Crystal; Symmetry; Case; Theory; Remark; Result
Mo2O3(PO4)2; Pc; temperature: 300; Boltzmann equation in r2SCAN+U; -; "κ_l,avg at room temperature from r²SCAN+U 2.83 W m⁻¹ K⁻¹; κ_lat along the lowest-conductivity axis (T = 300 K, BTE, r²SCAN+U) 2.21 W m⁻¹ K⁻¹; ratio of κ_ph along the most conductive direction to that along the least conductive (300 K, Boltzmann equation, r²SCAN+U) 1.77; mean relative phonon linewidth at room temperature (BTE, r2SCAN+U) 1.84 %; off-diagonal share of the phonon thermal conductivity at room temperature in an r2SCAN+U BTE calculation 11.62 %"
Sr6Ni5O15; #155; temperature: 300; Boltzmann equation in r2SCAN+U; without scattering by spins; "κ_l,avg at room temperature from r²SCAN+U 2.39 W m⁻¹ K⁻¹; κ_lat along the lowest-conductivity axis (T = 300 K, BTE, r²SCAN+U) 2.05 W m⁻¹ K⁻¹; ratio of κ_ph along the most conductive direction to that along the least conductive (300 K, Boltzmann equation, r²SCAN+U) 1.51"
Ni(NO3)2; Pa-3; temperature: 300; Boltzmann equation in r2SCAN+U; without scattering by spins; "κ_l,avg at room temperature from r²SCAN+U 2.03 W m⁻¹ K⁻¹; κ_lat along the lowest-conductivity axis (T = 300 K, BTE, r²SCAN+U) 2.03 W m⁻¹ K⁻¹; ratio of κ_ph along the most conductive direction to that along the least conductive (300 K, Boltzmann equation, r²SCAN+U) 1.00"